DFT results

Q: What does r2SCAN give for Y2Pt2S7 [Fd-3m]?
A: The C11 is 172 GPa, the C12 is 77.2 GPa and the C44 is 53.1 GPa.

Task: estimate the PBEsol result for C2HfMoN2Ti2 [#5].
Answer: DOS within ~0.4 eV of E_F 0.367 states/eV per atom and alloy formation enthalpy from the Imm2 parent compounds Ti3MoC2N2 and Hf3MoC2N2 32.78 meV atom⁻¹